CoPd3 (space group P4/mmm), -1% biaxial strain in the (001) plane by DFT (r2SCAN) (remark: doubtful) → avg. Fermi velocity v_F 4.048 10⁵ m/s
TiWB2 (space group Amm2) by DFT (r2SCAN) (remark: doubtful) → avg. Fermi velocity v_F 4.791 10⁵ m/s
PtRh (space group P4/mmm) by hybrid DFT (HSE06) (remark: doubtful) → avg. Fermi velocity v_F 4.731 10⁵ m/s
L12 Ni3Sn, -0.5% equibiaxial strain in (001) by DFT (PBEsol) → avg. Fermi velocity v_F 1.518 10⁵ m/s, strain energy 0.572 meV/atom, average in-plane normal stress (+ tensile, − compressive) -1.371 GPa
Sc2ZrZn (space group P4/mmm) by r²SCAN-L (remark: doubtful) → avg. Fermi velocity v_F 2.263 10⁵ m/s
CdMgZn2 (space group Cmmm) by DFT (r2SCAN) (remark: doubtful) → avg. Fermi velocity v_F 11.73 10⁵ m/s
AuCuIn2 (space group P3m1) by DFT (LDA) (remark: doubtful) → avg. Fermi velocity v_F 8.209 10⁵ m/s
MnTe (space group P63/mmc) by DFT (PBEsol) → avg. Fermi velocity v_F 3.166 10⁵ m/s, max. atomic spin moment m_s 3.746 μB [experiment: ordered moment = 5 μB (NiAs type, for Mn)]
CdGa3 (space group Cmmm), -1% strain applied along the [010] axis by BEEF-vdW (remark: doubtful) → avg. Fermi velocity v_F 11.09 10⁵ m/s, strain energy 0.235 meV/atom
AsYb (space group Fm-3m) by DFT (PBEsol) → avg. Fermi velocity v_F 1.835 10⁵ m/s
α-CTa2 by r²SCAN+SOC (remark: doubtful) → avg. Fermi velocity v_F 3.766 10⁵ m/s
AuZn (space group P-6m2) by HSE12s (remark: doubtful) → avg. Fermi velocity v_F 11.52 10⁵ m/s
BaGeRhSr (space group R3m), -2% equibiaxial strain in (0001) by DFT (r2SCAN) (remark: doubtful) → avg. Fermi velocity v_F 2.520 10⁵ m/s
MgZrNi2 (space group Amm2) by vdW-DF-cx (remark: doubtful) → avg. Fermi velocity v_F 2.949 10⁵ m/s